Calculated properties

PBEsol's harmonic phonons predicts that KSrSiTe₃ in #12 has a fixed-lattice zero-point renormalisation (ZPR) of the bandgap of -112 meV and a ΔE_g(300 K) at fixed lattice parameters of -266 meV.